DFT results

compound; space group; case; method; remark; result
tetragonal Cu2AuSbS4; I-42m, tetragonal; -; r2SCAN with spin–orbit coupling; The undoped crystal's own electrons and holes change the coefficient by 10 μV/K or more up to 10²⁰ per cm³ at 300 K, up to 10²⁰ at 600 K and up to 10²¹ at 900 K, and the second set's often at heavier doping and lower temperature too. Those values hang on the overlap, and on giving electrons and holes the same relaxation time. r2SCAN can close a real gap. HSE06 gives these bands a gap of 0.34 eV; "relaxation-time-normalized electrical conductivity of the undoped crystal parallel to the a axis at 300 K 4.2 ×10¹⁸ per Ω m s; relaxation-time-normalized electrical conductivity of the undoped crystal parallel to the a axis at 600 K 8.5 ×10¹⁸ per Ω m s; relaxation-time-normalized electrical conductivity of the undoped crystal parallel to the a axis at 900 K 14 ×10¹⁸ per Ω m s; ratio of c-axis electrical conductivity to relaxation time at 300 K without doping 3.7 ×10¹⁸ per Ω m s; ratio of c-axis electrical conductivity to relaxation time at 600 K without doping 7.8 ×10¹⁸ per Ω m s; ratio of c-axis electrical conductivity to relaxation time at 900 K without doping 13 ×10¹⁸ per Ω m s"
monoclinic ZnN2H4Te; P21, monoclinic; neutral H vacancy (V(H)) (site 1 of 4), cell size N_atoms = 32; HLE17; -; "net spin magnetisation per cell 1 μB; maximum site-projected spin moment 0.516 μB"
beta-Si3N4; -; Ti–P complex (Ti(Si)–P(Si)); DFT-r2SCAN; -; "metastable (0/-) CTL above the VBM 3.75 eV; metastable (-/2-) CTL above the VBM 3.69 eV"
hexagonal V4AuZnC2; P-6m2, hexagonal; -; DFT-r2SCAN; -; "reflection dip wavelength λ_dip 700 nm; R at the reflectance dip 54 %"
rhombohedral BiScSe2; R-3m, rhombohedral; -; r2SCAN, intrinsic part, bands filled at 300 K; -; "σSH (r2SCAN, spin ∥ spin current) 3 ħ/e S/cm; spin Hall conductivity (r2SCAN) 134 ħ/e S/cm"
scandium vanadate (101) with an aluminum(100) overlayer; -; -; r2SCAN+rVV10; this method failed a lab check: work of separation; W_sep 0.949 J m-2
perovskite BiRhO3; -; -; r2SCAN with spin–orbit coupling; The undoped crystal's own electrons and holes change the coefficient by 10 μV/K or more up to 10¹⁹ per cm³ at 600 K and up to 10²⁰ at 900 K, and the second set's often at heavier doping and lower temperature too. Those values, of which some even have their sign reversed, hang on the gap, and on giving electrons and holes the same relaxation time. r2SCAN usually makes a gap too narrow. HSE06 gives these bands a gap of 1.65 eV; "S (undoped, 300 K) 66 uV/K; S (undoped, 600 K) -26 uV/K; S (undoped, 900 K) -68 uV/K"
monoclinic Ag3SnF7; Cm, monoclinic; under 4 GPa; DFT-PBEsol; doubtful; static k value 10.3
cubic AsTeCl; F-43m, cubic; -; DFT-HSE06; -; computed bandgap 1.66 eV
trigonal Ir3Si2; P-3m1, trigonal; -; DFT-r2SCAN; -; average vacancy-set energy 2.00 eV
trigonal HfZr2Se6; P-3m1, trigonal; -; r2SCAN+rVV10; -; me* 0.60 m0
tetragonal TlBaUSe4; I4mm, tetragonal; -; r2SCAN+rVV10; -; me* 3.40 m0
Sc2WBiO8; Cmmm; S substituting for O (next to 2 Sc and 1 W), 1 in 16; DFT-HSE06; -; N(E) within ~0.4 eV of EF 0.192 states/eV per atom
DyGaO3; Pnma; -; DFT-r2SCAN; -; "electron Fröhlich parameter αe 1.71; electron polaron binding energy 125 meV; m*_pol (electron) 0.61 m0; mean LO phonon frequency ωLO 72 meV"
rhombohedral LiMgN3O6; R3m, rhombohedral; -; DFT-PBEsol; -; "lowest zone-center optical phonon frequency (negative if imaginary) 103.8 cm⁻¹; one-third of the trace of the high-frequency dielectric tensor 2.775; directionally averaged long-wavelength refractive index 1.666; birefringence Δn (ne − no) 0.149"
MnNi5Te; P4/mmm; -; DFT-r2SCAN; -; K0 139 GPa